DFT results

formula & space group & theory & remark & result \\
\hline
Zn3HfO5 & Pbcm & r²SCAN & - & unit-cell volume (Z = 4) 433.8 Å³; volume per atom 12.05 Å³ \\
NbVN$_2$ (niobium vanadium nitride) & Pmm2, #25 & PET-OMAD-S (machine-learned potential) & - & unit-cell volume (4 atoms) 38.26 Å³ \\
Cd$_4$SSe$_2$Te & P$\bar{4}$m2, #115 & GGA-PBEsol & - & unit-cell volume 229.7 Å³; number of formula units Z 1; volume per atom 28.72 Å³ \\
Ta-Ru-Co compound TaRuCo$_2$ & P4/mmm, #123 & LAK & - & unit-cell volume (4 atoms) 52.98 Å³ \\
TlIn & P4/mmm & GGA-PBE & - & unit-cell volume 57.90 Å³; number of formula units Z 1 \\
YNiGa & P-62m & r²SCAN & - & unit-cell volume (9 atoms) 158.9 Å³ \\
tetragonal calcium titanium trioxide & I4/mcm, #140 & GGA-PBE & - & unit-cell volume 229.5 Å³; number of atoms in the cell 20 \\
ScCuZnAl & F-43m & r²SCAN & - & unit-cell volume (Z = 4) 243.9 Å³ \\
LuF3 & P63/m & HSEsol & - & unit-cell volume (8 atoms) 99.48 Å³ \\
Cu$_2$ZnSiSe$_2$S$_2$ & C2, #5 & r²SCAN & - & unit-cell volume 311.4 Å³; number of formula units Z 2 \\
ordered SnSe$_{0.25}$S$_{0.75}$ & P$\bar{1}$, #2 & rev-vdW-DF2 & - & unit-cell volume (16 atoms) 399.0 Å³ \\
Hf-Mo compound HfMo & P$\bar{6}$m2, #187 & MACE-MPA-0 (machine-learned potential) & doubtful: it relaxed to a cell whose proportions differ from the given one's by over 8% & unit-cell volume 37.10 Å³; number of formula units Z 1 \\
KTlCu$_2$Br$_4$ (potassium thallium copper bromide) & I222, #23 & GGA-PBEsol & - & unit-cell volume (16 atoms) 467.7 Å³; volume per atom 29.23 Å³ \\
CaY2Pt2Au & I4mm & GGA-PBEsol & - & unit-cell volume (Z = 4) 510.6 Å³ \\
Ba12AgAu6 & Im-3 & r²SCAN & - & unit-cell volume (Z = 2) 1616 Å³; volume per atom 42.52 Å³ \\
Rb$_4$HfS$_4$ (rubidium hafnium sulfide) & I$\bar{4}$2m, #121 & r2SCAN+rVV10 & - & unit-cell volume 766.8 Å³; number of atoms in the cell 18 \\
Hf$_3$NbO$_8$ (hafnium niobium oxide) & Amm2, #38 & GGA-PBEsol & - & unit-cell volume (Z = 2) 256.3 Å³ \\
CsTlZn$_2$P$_2$ (cesium thallium zinc phosphide) & P$\bar{3}$m1, #164 & MS-B86bl & - & unit-cell volume (6 atoms) 158.2 Å³ \\
disodium peroxide & P$\bar{6}$2m, #189 & PBEsol+D3 & - & unit-cell volume (12 atoms) 144.4 Å³ \\
Re-Co-Ni-Sn compound Re$_4$CoNiSn$_6$ & Immm, #71 & HSE & - & unit-cell volume 458.7 Å³; number of formula units Z 2 \\
MgCu$_2$SiS$_2$Te$_2$ & C2, #5 & optB88-vdW & - & unit-cell volume 382.5 Å³; number of atoms in the cell 16 \\
Mn4Al3Si5 & C2 & r²SCAN & - & unit-cell volume (24 atoms) 286.3 Å³ \\
molybdenum monophosphide & Pnma, #62 & r²SCAN & - & unit-cell volume (Z = 4) 116.2 Å³ \\
C6H12Bi2O8 & P-1 & r2SCAN+D3(BJ) & - & unit-cell volume (Z = 1) 322.1 Å³ \\